Computed values

compound; space group; case; functional; remark; result
NbSeO5; P1, No. 1; -; r2SCAN+rVV10; -; "hole effective mass along a direction 14° from [111] 1.6 m_e; effective mass of holes at 17° to the ab-plane normal 5.5 m_e; hole effective mass along a direction 2° from [1−10] 13 m_e"
Sr5CaMg; P4/mmm; -; r²SCAN; -; density of electronic states at ε_F 0.73 per eV per atom
P-4m2 AlInAs2(112) [zincblende (110)] on I-42d CdSnP2(110), fit 2; -; -; r2SCAN+rVV10; -; "work of separation 1.64 J/m^2; closest atomic contact across the interface 2.35 Å; interfacial dipole -0.06 eV"
CoNi2Ga3; P4/mmm, No. 123; at p = 8 GPa; HSE06; -; frequency of the lowest Γ-point optical mode (negative values denote imaginary frequencies) 116.5 cm⁻¹
chalcopyrite cadmium silicon diarsenide; -; -; r²SCAN; -; "n_o 3.385; index of refraction for c-polarized light 3.370"
CaGe7N10; Pc, No. 7; -; r²SCAN; -; "distance to the convex hull 75 meV/atom; cohesive energy E_c 4.52 eV/atom; mass density 4.55 g/cm3"
SrRh2(P2O7)2; P-1, No. 2; -; r²SCAN; -; volume per atom 12.0 A^3/atom
Mg5Cd; Amm2, No. 38; -; WC; doubtful; density of states within about 0.2 eV of the Fermi energy 0.346 states/eV per atom